orthorhombic Sc3AuN (space group Imma, no. 74), temperature: 300, grain: 20, mass of: Au, mass: 45.0 by Boltzmann equation in r²SCAN, with Au's mass set to 45 -> average phonon linewidth-to-frequency ratio at room temperature from the r2SCAN Boltzmann transport equation with the mass of one element modified 1.20 %, wave-like tunneling fraction of the lattice thermal conductivity at room temperature from the Boltzmann transport equation in r2SCAN with the mass of one element altered 4.00 %, 4-phonon to total scattering rate ratio τ_4ph⁻¹/τ_tot⁻¹ for heat-carrying modes with one element's mass rescaled (phonon BTE, r2SCAN, 300 K) 13.0 %, mean free path Λ_50 at which the normalized cumulative κ_lat reaches 0.5 (r²SCAN BTE, one element's mass modified, T = 300 K) 14.6 nm
orthorhombic Hg2CdSe3 (space group Imm2, no. 44), temperature: 300, grain: 20, mass of: Hg, mass: 112.4 by Boltzmann equation in r²SCAN, with Hg's mass set to 112.4 -> average phonon linewidth-to-frequency ratio at room temperature from the r2SCAN Boltzmann transport equation with the mass of one element modified 9.72 %